- gahnite (zinc aluminate), platinum incorporated on the zinc sublattice (Pt_{Zn}), 1 in 4: r²SCAN+rVV10 (remark: doubtful: it includes the strain energy of another functional's geometry) energy of substitution 6.4 eV
- Ba5Nb2O10 (Cmc21), holes: r²SCAN with spin–orbit coupling (remark: The holes are so heavy that they may hop rather than move in bands, which the calculation assumes) 600 K Seebeck coefficient when doped to 1e+18 carriers per cubic centimeter 829 μV K⁻¹, 600 K Seebeck coefficient when doped to 1e+19 carriers per cubic centimeter 631 μV K⁻¹, 600 K Seebeck coefficient when doped to 1e+20 carriers per cubic centimeter 433 μV K⁻¹, 600 K Seebeck coefficient when doped to 1e+21 carriers per cubic centimeter 237 μV K⁻¹